Simulation summary

Calculations on ZrNb5N6 in R32 with OFR2 yield a cell volume (hexagonal axes, 36 atoms) of 395.0 Å³. With EAM (force field), we obtain for Mg2Cu in Fddd (remark: doubtful: it relaxed to a cell whose proportions differ from the given one's by over 8%) a cell volume of 939.7 Å³ and a number of formula units Z of 16. With MACE-MPA-0 (machine-learned potential), we obtain for Rh6PdPt in Cmmm a cell volume (16 atoms) of 231.0 Å³ and a volume per atom of 14.44 Å³. Calculations on KAgBeF4 in I-4 with r²SCAN+rVV10 yield a cell volume (14 atoms) of 203.0 Å³ and a volume per atom of 14.50 Å³. Calculations on Cd3Hg3SeTe5 in Pmm2 with Stillinger-Weber (force field) yield a cell volume (Z = 1) of 393.6 Å³ and a volume per atom of 32.80 Å³. With GGA-PBEsol, we obtain for GeSnO3 in Pm-3m a cell volume of 64.45 Å³ and a number of atoms in the cell of 5. Calculations on half-Heusler LiMgBi with revPBE yield a cell volume of 326.3 Å³ and a number of formula units Z of 4. With GGA-PBEsol, we obtain for Al3PSb2 in P3m1 a cell volume of 157.1 Å³ and a number of formula units Z of 1. With r²SCAN, we obtain for V2WFe in Fm-3m a cell volume (16 atoms) of 207.9 Å³. With MACE-MPA-0 (machine-learned potential), we obtain for Pt4CuSn in C2/m a cell volume (12 atoms) of 190.9 Å³. With MS0, we obtain for ZrRuC in P-62m a cell volume (9 atoms) of 113.4 Å³. With r²SCAN, we obtain for CaIn2GaSn in Cmcm a cell volume (Z = 4) of 495.4 Å³.